First-principles data

WSSe (P$\bar{6}$m2)
functional: PBE+D3(BJ)
volume of the unit cell (12 atoms): 223.3 Å³
volume per atom: 18.61 Å³

La7Cu16InO32 (P2)
functional: HSE
volume of the conventional unit cell (Z = 1): 660.2 Å³
volume per atom: 11.79 Å³